First-principles data

When L12 Pd3Cr in No. 221 is calculated with r2SCAN+rVV10, the unit cell volume (4 atoms) is 58.25 Å³.
When tetragonal PbPt2Hf in No. 123 is calculated with PET-OMat-S (machine-learned potential), the volume of the conventional unit cell is 78.31 Å³ and the number of atoms in the cell is 4.
When orthorhombic WMn2ZnN4 in No. 31 is calculated with DFT (r2SCAN), the volume of the unit cell is 200.6 Å³ and the number of formula units Z is 2.
We ran r2SCAN+rVV10 on K3TaTe5 in P-62m and found that its conventional cell volume (18 atoms) is 596.5 Å³.
We ran DFT-PBEsol on TiVRh in P2/c and found that its conventional cell volume (24 atoms) is 336.4 Å³ and its volume per atom is 14.02 Å³.
We ran PET-OMAD-S (machine-learned potential) on trigonal ZnSiN2 in No. 156 and found that its unit cell volume is 41.84 Å³ and its number of formula units Z is 1.
We ran rMS-RPBEl on rhombohedral Ti8SiC3 in No. 166 and found that its cell volume V (hexagonal axes) is 538.8 Å³, its number of formula units Z is 3 and its volume per atom is 14.97 Å³.
When Si3Ge in Fm-3m is calculated with hybrid DFT (HSE06), the unit cell volume is 246.5 Å³ and the number of formula units Z is 4.
We ran MACE-MPA-0 (machine-learned potential) on rhombohedral Sn4SiGe5 in No. 160 and found that its unit cell volume (hexagonal axes) is 826.9 Å³, its number of formula units Z is 3 and its volume per atom is 27.56 Å³.
We ran PET-OMat-S (machine-learned potential) on tetragonal Ni2ZrMg in No. 123 and found that its volume of the conventional unit cell is 61.33 Å³ and its number of atoms in the cell is 4.
When monoclinic Au6Ag2Pt in No. 12 is calculated with DFT (r2SCAN), the conventional cell volume is 312.3 Å³ and the number of atoms in the cell is 18.
We ran DFT (r2SCAN) on rock-salt NbN and found that its volume of the unit cell (8 atoms) is 85.84 Å³ and its volume per atom is 10.73 Å³.
When trigonal TiWNbC3 in No. 156 is calculated with r2SCAN+rVV10, the cell volume V (6 atoms) is 79.68 Å³.
We ran PET-OMat-S (machine-learned potential) on alpha-Zr and found that its unit cell volume is 46.80 Å³, its number of atoms in the cell is 2 and its volume per atom is 23.40 Å³.
When Zn3CdSTe3 in Cm is calculated with HSEsol+SOC, the unit cell volume is 430.1 Å³ and the number of atoms in the cell is 16.
When monoclinic URb2Br4Cl2 in No. 12 is calculated with r2SCAN+U, the unit cell volume (18 atoms) is 632.2 Å³.